DFT results

crystal & symmetry & functional & result \\
\hline
CsUPuO6 & Imma & DFT (r2SCAN) & electron mass (along a) 18 m_e \\
CsTaH2Cl8 & P-1 & r²SCAN+rVV10 & electron mass (at 8° from a) 2.2 m_e; electron mass (at 9° from the normal to the ab plane) 6.0 m_e; electron mass (at 2° from the normal to the ac plane) 16 m_e \\
Na4UPu3Se8 & R-3m & r²SCAN+rVV10 & electron mass (in the ab plane) 3.8 m_e; electron mass (along c) 29 m_e \\
Rb3InNp2S6 & C2/m & r²SCAN+rVV10 & electron mass (along b) 0.23 m_e; electron mass (along a) 0.23 m_e \\
Sr(BF4)2 (strontium tetrafluoroborate) & C2/m & DFT (r2SCAN) & electron mass (at 8° from c) 0.64 m_e; electron mass (along b) 0.83 m_e; electron mass (at 8° from the normal to the bc plane) 0.86 m_e \\
C12H9BrCl3NO & P-1 & r²SCAN+rVV10 & electron mass (at 7° from the normal to the ab plane) 11 m_e; electron mass (at 24° from the normal to the bc plane) 23 m_e; electron mass (at 16° from b) 41 m_e \\
Rb4Zr6BCl18 & C2/m & r²SCAN+rVV10 & electron mass (along b) 35 m_e; electron mass (at 4° from [101]) 42 m_e \\
SrSnI4 & C2/m & r²SCAN+rVV10 & electron mass (along b) 0.22 m_e; electron mass (at 12° from the normal to the ab plane) 0.70 m_e; electron mass (at 12° from a) 1.6 m_e \\
CsBBr3 & Pnnm & r²SCAN+rVV10 & electron mass (along c) 0.43 m_e; electron mass (along b) 0.62 m_e; electron mass (along a) 0.81 m_e \\
manganese dicyanamide (Mn(dca)2) & - & DFT (r2SCAN) & electron mass (along c) 1.3 m_e; electron mass (along b) 9.1 m_e; electron mass (along a) 9.9 m_e \\
ordered ZrTe0.5S1.5 & C2/m & r²SCAN+rVV10 & electron mass (at 2° from c) 0.45 m_e; electron mass (along b) 0.93 m_e; electron mass (at 2° from the normal to the bc plane) 2.3 m_e \\
MnScN2 & C2/m & DFT (r2SCAN) & electron mass (along b) 0.53 m_e; electron mass (at 6° from [101]) 0.56 m_e; electron mass (at 5° from [10−1]) 5.1 m_e \\
C16H16N2O10Zn & P1 & r²SCAN+rVV10 & electron mass (at 8° from [1−11]) 2.4 m_e; electron mass (at 19° from the normal to the bc plane) 3.4 m_e; electron mass (at 3° from [011]) 4.8 m_e \\
NaAgCa2Br6 & R3 & r²SCAN+rVV10 & electron mass (in the ab plane) 0.39 m_e; electron mass (along c) 0.40 m_e \\
KCuTiSe3 & P2_1/m & DFT (r2SCAN) & electron mass (along b) 0.48 m_e; electron mass (at 9° from the normal to the bc plane) 3.0 m_e; electron mass (at 9° from c) 7.3 m_e \\
YIrF6 & R-3 & DFT (r2SCAN) & electron mass (in the ab plane) 2.0 m_e; electron mass (along c) 1.7 m_e \\